Simulation summary

We ran PBEsol on CaCdO2 (P4/mmm) and found that its unit cell volume is 57.19 Å³, its number of atoms in the cell is 4 and its volume per atom is 14.30 Å³.
When Ta2Ti2Cu3 (No. 156) is calculated with PBEsol, the unit cell volume is 100.8 Å³ and the number of formula units Z is 1.
We ran HSE12s on Ti8Ru3Ag (No. 123) and found that its cell volume V (12 atoms) is 187.2 Å³.
We ran r²SCAN on CdIn (Fd-3m) and found that its cell volume V (16 atoms) is 393.9 Å³.
We ran r2SCAN+rVV10 on GePbMg2O4 (Pmm2) and found that its volume of the unit cell is 130.1 Å³ and its number of formula units Z is 1.
When Sc2SnSiO7 (Cm) is calculated with MACE-MPA-0+D3(BJ) (machine-learned potential), the unit-cell volume is 286.0 Å³, the number of atoms in the cell is 22 and the volume per atom is 13.00 Å³.
When BaCaP (No. 62) is calculated with r²SCAN, the unit cell volume is 357.8 Å³ and the number of formula units Z is 4.
We ran HSE06+D3(BJ) on C10H10Cl6IN2P (No. 12) and found that its unit-cell volume is 879.5 Å³, its number of atoms in the cell is 60 and its volume per atom is 14.66 Å³.